DFT results

Ni4TiZrSi4 (space group Cmmm, orthorhombic) by PBEsol -> unit cell volume (20 atoms) 261.3 Å³